Calculations on Ba4Ru3TaO12 (R-3m, rhombohedral) with r²SCAN yield a nearest-neighbour Ta–O distance of 1.99 Å, a nearest-neighbour Ru–O distance of 2.00 Å and a nearest-neighbour Ba–O distance of 2.79 Å.
Calculations on BiAlF6 (R-3) with r²SCAN yield a nearest-neighbour Al–F distance of 1.81 Å and a nearest-neighbour Bi–F distance of 2.28 Å.
With r2SCAN+rVV10, we obtain for EuSnP (P4/nmm, tetragonal) a nearest-neighbour Sn–P distance of 2.49 Å and a nearest-neighbour Eu–P distance of 2.90 Å.
With r²SCAN, we obtain for Ra2EuMoO6 (Fm-3m, cubic) a nearest-neighbour Mo–O distance of 1.95 Å, a nearest-neighbour Eu–O distance of 2.35 Å and a nearest-neighbour Ra–O distance of 3.05 Å.
Calculations on Ti2Ge3 (Cmce, orthorhombic) with r²SCAN yield a nearest-neighbour Ti–Ge distance of 2.55 Å.
With r2SCAN+rVV10, we obtain for BaInSb (P3m1) a nearest-neighbour In–Sb distance of 2.99 Å and a nearest-neighbour Ba–In distance of 3.46 Å.
Calculations on K2PuO2Cl4 (C2/m, monoclinic) with r2SCAN+rVV10 yield a nearest-neighbour Pu–O distance of 1.74 Å, a nearest-neighbour Pu–Cl distance of 2.67 Å and a nearest-neighbour K–Cl distance of 3.18 Å.
Calculations on silicon phosphide (C2/m, monoclinic) with r2SCAN+rVV10 yield a nearest-neighbour Si–P distance of 2.26 Å.
Calculations on La5Rh2Ge5 (C2/m, monoclinic) with r²SCAN yield a nearest-neighbour Rh–Ge distance of 2.52 Å, a d_NN(Ge–Ge) of 2.68 Å, a nearest-neighbour La–Rh distance of 2.98 Å and a nearest-neighbour La–Ge distance of 3.10 Å.
With r²SCAN, we obtain for cubic double perovskite strontium magnesium tungstate a nearest-neighbour W–O distance of 1.91 Å, a nearest-neighbour Mg–O distance of 2.04 Å and a nearest-neighbour Sr–O distance of 2.80 Å.
With r2SCAN+rVV10, we obtain for Ba8IrO2 (C2/m, monoclinic) a nearest-neighbour Ba–O distance of 2.40 Å and a nearest-neighbour Ba–Ir distance of 2.99 Å.
With r²SCAN, we obtain for Sc3Cu2In (P4/mmm, tetragonal) a nearest-neighbour Sc–Cu distance of 2.80 Å and a nearest-neighbour Sc–In distance of 3.10 Å.
Calculations on Lu2Cu2O2SeS (P4mm) with r²SCAN yield a nearest-neighbour Lu–O distance of 2.18 Å, a nearest-neighbour Cu–S distance of 2.35 Å and a nearest-neighbour Cu–Se distance of 2.54 Å.
With r²SCAN, we obtain for CeGdO2S (P3m1) a nearest-neighbour Gd–O distance of 2.30 Å, a nearest-neighbour Ce–O distance of 2.36 Å and a nearest-neighbour Gd–S distance of 2.94 Å.
With r2SCAN+rVV10, we obtain for MgHgSe2 (P-4m2, tetragonal) a nearest-neighbour Mg–Se distance of 2.56 Å and a nearest-neighbour Hg–Se distance of 2.66 Å.
With r2SCAN+rVV10, we obtain for K2SeI2Br4 (I4/m) a nearest-neighbour Se–Br distance of 2.59 Å, a nearest-neighbour Se–I distance of 2.81 Å and a nearest-neighbour K–Br distance of 3.45 Å.
With r²SCAN, we obtain for Rb2LiLa(BO3)2 (P2_1/c, monoclinic) a nearest-neighbour B–O distance of 1.37 Å, a nearest-neighbour Li–O distance of 1.84 Å, a nearest-neighbour La–O distance of 2.44 Å and a nearest-neighbour Rb–O distance of 2.84 Å.
With r2SCAN+rVV10, we obtain for C14H26AuF6N10Ni2O4P (P-1, triclinic) a nearest-neighbour N–H distance of 1.01 Å, a nearest-neighbour C–H distance of 1.09 Å, a nearest-neighbour C–N distance of 1.15 Å, a nearest-neighbour C–O distance of 1.26 Å, a nearest-neighbour P–F distance of 1.61 Å and a nearest-neighbour Au–C distance of 1.99 Å.
Calculations on CsAgThTe3 (Cmcm) with r2SCAN+rVV10 yield a nearest-neighbour Ag–Te distance of 2.80 Å, a nearest-neighbour Th–Te distance of 3.13 Å and a nearest-neighbour Cs–Te distance of 3.78 Å.
Calculations on Rb2SrCeS4 (P2/m, monoclinic) with r2SCAN+rVV10 yield a nearest-neighbour Ce–S distance of 2.70 Å, a nearest-neighbour Sr–S distance of 2.96 Å and a nearest-neighbour Rb–S distance of 3.26 Å.
Calculations on Zr3Mn2Au (P4/mmm, tetragonal) with r²SCAN yield a nearest-neighbour Zr–Mn distance of 2.93 Å and a nearest-neighbour Zr–Au distance of 3.00 Å.
Calculations on Y7CoS5 (Cmcm, orthorhombic) with r²SCAN yield a nearest-neighbour Y–S distance of 2.71 Å and a nearest-neighbour Y–Co distance of 2.83 Å.
With r²SCAN, we obtain for barium zinc oxysulfide (P3m1, trigonal) a nearest-neighbour Zn–O distance of 1.89 Å, a nearest-neighbour Zn–S distance of 2.46 Å and a nearest-neighbour Ba–O distance of 2.51 Å.
With r²SCAN, we obtain for KCr3S3 (P6_3/m, hexagonal) a nearest-neighbour Cr–S distance of 2.41 Å and a nearest-neighbour K–S distance of 3.40 Å.